formula & symmetry & functional & result \\
\hline
pyrochlore lutetium stannate & - & DFT-r2SCAN & conventional cell volume (88 atoms) 1097 Å³ \\
NbSSe & P$\bar{3}$m1 & PBE+D3(BJ) & unit cell volume (Z = 2) 119.5 Å³ \\
ordered Sr$_2$Si$_{0.75}$Ge$_{0.25}$O$_4$ & P1 & DFT-HSE06 & unit cell volume 401.3 Å³; number of atoms in the cell 28; volume per atom 14.33 Å³ \\
calcium diantimonide (CaSb$_2$) & Cmcm & DFT (LDA) & cell volume 314.1 Å³; number of atoms in the cell 12 \\
Pd$_3$Rh$_2$La & Cmmm & DFT-r2SCAN & unit cell volume (Z = 2) 215.0 Å³ \\
LaB4 & P4/mbm & r2SCAN+D4 & volume of the conventional unit cell 222.4 Å³; number of atoms in the cell 20 \\
Zr$_2$KTe$_3$ & P$\bar{6}$m2 & DFT-r2SCAN & cell volume V (Z = 1) 175.3 Å³ \\
BiTlK$_2$Cl$_6$ & Fm$\bar{3}$m & DFT-PBEsol & unit cell volume 1422 Å³; number of formula units Z 4; volume per atom 35.56 Å³ \\
AuCu3-type YTl3 & Pm-3m & WC & unit cell volume (Z = 1) 101.8 Å³ \\
GaAlBi$_2$O$_6$ & Pcc2 & DFT-r2SCAN & conventional cell volume 273.3 Å³; number of formula units Z 2 \\
K4AgCl5 & I4 & r2SCAN+rVV10 & unit cell volume (Z = 2) 562.8 Å³ \\
Pb$_2$V$_3$O$_{18}$Se$_5$ & Pnma & DFT-HSE06 & cell volume V (Z = 4) 1696 Å³ \\
MnNiH4 & Cmmm & DFT-PBE & conventional cell volume (12 atoms) 82.73 Å³ \\
orthorhombic tridymite (silicon dioxide) & C222$_1$ & PET-OMAD-S (machine-learned potential) & unit cell volume (24 atoms) 369.1 Å³; volume per atom 15.38 Å³ \\
RaNiBr6 & R-3m & DFT-r2SCAN & cell volume V (hexagonal axes) 719.1 Å³; number of atoms in the cell 24; volume per atom 29.96 Å³ \\
nickel monosilicide (NiSi) & Pmmn & optB88-vdW & unit cell volume 47.88 Å³; number of formula units Z 2 \\
AgHgF3 & Pm-3m & DFT-r2SCAN & unit cell volume (Z = 1) 89.45 Å³; volume per atom 17.89 Å³ \\
MoNpB$_4$ & Cmmm & DFT-r2SCAN & volume of the unit cell 256.3 Å³; number of atoms in the cell 24 \\
ScYOSe$_2$ & P4/nmm & DFT-r2SCAN & cell volume (Z = 2) 206.7 Å³; volume per atom 20.67 Å³ \\
layered MnLi$_2$O$_3$ & - & DFT (LDA) & unit cell volume 186.8 Å³; number of formula units Z 4 \\
ordered AlP$_{0.2}$As$_{0.6}$Sb$_{0.2}$ & R3m & DFT-r2SCAN & volume of the unit cell (hexagonal axes) 708.5 Å³; number of atoms in the cell 30; volume per atom 23.62 Å³ \\
Cr2MoN3 & Immm & DFT (LDA) & volume of the conventional unit cell 104.3 Å³; number of formula units Z 2; volume per atom 8.689 Å³ \\
Ti$_3$PN$_2$ & P6$_3$/mmc & DFT-r2SCAN & unit cell volume 134.4 Å³; number of formula units Z 2 \\
Pd$_4$TiW & P4/mmm & PET-OMAD-S (machine-learned potential) & unit cell volume (6 atoms) 88.90 Å³ \\
InGaP2 & R3m & optB88-vdW & unit-cell volume (hexagonal axes) 579.1 Å³; number of atoms in the cell 24; volume per atom 24.13 Å³ \\
VNaO$_2$ & C2/m & SevenNet-0 (machine-learned potential) & volume of the conventional unit cell 88.86 Å³; number of formula units Z 2 \\
Sc3InS6 & I41/amd & DFT-r2SCAN & unit cell volume 1842 Å³; number of atoms in the cell 80 \\
MoWC & P$\bar{3}$m1 & DFT-r2SCAN & volume of the conventional unit cell 75.04 Å³; number of formula units Z 2 \\
ordered Sr$_{0.5}$Ca$_{0.5}$Sn$_3$ & R$\bar{3}$m & DFT-PBEsol & conventional cell volume (hexagonal axes) 1300 Å³; number of atoms in the cell 48; volume per atom 27.07 Å³ \\
Pt2PdNiSi4 & Pm & DFT-PBE & unit cell volume 116.2 Å³; number of formula units Z 1 \\
ThCe$_5$N$_6$ & C2/m & DFT-r2SCAN & unit cell volume 400.1 Å³; number of formula units Z 2; volume per atom 16.67 Å³ \\
C$_{12}$H$_{14}$N$_2$O$_2$S$_4$ & P2$_1$/c & HSE06+D3 & cell volume 759.0 Å³; number of formula units Z 2 \\